Computed values

KNb$_4$O$_5$F in P4/mmm was studied in PBEsol+DMFT at 600 K, where its magnetic ions' share of the states at the poorer edge of the gap by DMFT, taken as 0 if there is no gap or a wide band sets it equals 0.00 %.

Within PBEsol+DMFT at 600 K, Ca$_4$RuO$_6$ in R$\bar{3}$c is found to have a magnetic ions' share of the states at the poorer edge of the gap by DMFT, taken as 0 if there is no gap or a wide band sets it of 70 %.

Y$_3$NiAlS$_7$ in P6$_3$ (double counting: following, bands: r2scan, kelvin: 600) was studied in r2SCAN+DMFT at 600 K with no U on the anions, where its magnetic ions' share of the states at the poorer edge of the gap by DMFT, taken as 0 if there is no gap or a wide band sets it equals 26 %.

NiPd$_2$Zn in P4/mmm was studied in r2SCAN+DMFT at 600 K with a fixed double counting, where its magnetic ions' share of the states at the poorer edge of the gap by DMFT, taken as 0 if there is no gap or a wide band sets it equals 0.00 %.

Within r2SCAN+DMFT at 600 K with a fixed double counting, Heusler Co$_2$MnSi (double counting: fixed, kelvin: 600) is found to have a magnetic ions' share of the states at the poorer edge of the gap by DMFT, taken as 0 if there is no gap or a wide band sets it of 0.00 %.

Fe$_2$CoPd in Fm$\bar{3}$m (double counting: fixed, bands: r2scan, kelvin: 600) was studied in r2SCAN+DMFT at 600 K with a fixed double counting, where its magnetic ions' share of the states at the poorer edge of the gap by DMFT, taken as 0 if there is no gap or a wide band sets it equals 0.00 % and its mean lasting moment of the Fe atoms by DMFT equals 2.66 μB.

MnAl$_2$ in C2/c (double counting: fixed, bands: r2scan, kelvin: 600) was studied in r2SCAN+DMFT at 600 K with a fixed double counting, where its magnetic ions' share of the states at the poorer edge of the gap by DMFT, taken as 0 if there is no gap or a wide band sets it equals 0.00 %.

Within r2SCAN+DMFT at 600 K with a fixed double counting, Ni$_2$MnTe$_6$ in P$\bar{3}$1m (double counting: fixed, bands: r2scan, kelvin: 600) is found to have a magnetic ions' share of the states at the poorer edge of the gap by DMFT, taken as 0 if there is no gap or a wide band sets it of 0.00 %.

Within r2SCAN+DMFT at 600 K with a fixed double counting, Ta$_5$Mn$_4$Ru in P4/mmm is found to have a magnetic ions' share of the states at the poorer edge of the gap by DMFT, taken as 0 if there is no gap or a wide band sets it of 0.00 % and a mean lasting moment of the Mn atoms by DMFT of 0.06 μB.

Within PBEsol+DMFT at 600 K with a fixed double counting, HfTa$_3$C$_4$ in Pm$\bar{3}$m is found to have a magnetic ions' share of the states at the poorer edge of the gap by DMFT, taken as 0 if there is no gap or a wide band sets it of 0.00 %.

Within PBEsol+DMFT at 600 K, Y2Cu2O5 in Pnma is found to have a magnetic ions' share of the states at the poorer edge of the gap by DMFT, taken as 0 if there is no gap or a wide band sets it of 44 %.

Cu$_{12}$GeV$_4$S$_{16}$ in R3m (double counting: fixed, bands: r2scan, kelvin: 600) was studied in r2SCAN+DMFT at 600 K with a fixed double counting, where its magnetic ions' share of the states at the poorer edge of the gap by DMFT, taken as 0 if there is no gap or a wide band sets it equals 0.00 %.

Zr2MoO6 in P-1 was studied in PBEsol+DMFT at 600 K, where its magnetic ions' share of the states at the poorer edge of the gap by DMFT, taken as 0 if there is no gap or a wide band sets it equals 75 %.

Within r2SCAN+DMFT at 600 K with a fixed double counting, RuB2 in Pmmn is found to have a magnetic ions' share of the states at the poorer edge of the gap by DMFT, taken as 0 if there is no gap or a wide band sets it of 0.00 %.

Within PBEsol+DMFT at 600 K with a fixed double counting, Nb$_3$SiC in Cmcm is found to have a magnetic ions' share of the states at the poorer edge of the gap by DMFT, taken as 0 if there is no gap or a wide band sets it of 0.00 %.

Sr$_9$Ni$_2$Pd$_{19}$ in P$\bar{3}$m1 (double counting: fixed, bands: r2scan, kelvin: 600) was studied in r2SCAN+DMFT at 600 K with a fixed double counting, where its magnetic ions' share of the states at the poorer edge of the gap by DMFT, taken as 0 if there is no gap or a wide band sets it equals 0.00 %.